Simulation summary

[r2SCAN+U] monoclinic Rb₂KPuCl₆ (space group P2₁/c): electrons per atom (filled shells, Rb 4p) = 6.0, band centre from the valence band top (filled shells, Rb 4p) = -10.18 eV, electrons per atom (filled shells, K 3p) = 6.0, band centre from the valence band top (filled shells, K 3p) = -12.77 eV, electrons per atom (filled shells, Pu 6d) = 1.8, electrons per atom (filled shells, Pu 5f) = 5.2